Calculated properties

r²SCAN predicts that Co1 La8 Pt2 Rh1 (P2/m) has a maximum ρλ over the transport axes of 39.8 ×10⁻¹⁶ Ω m².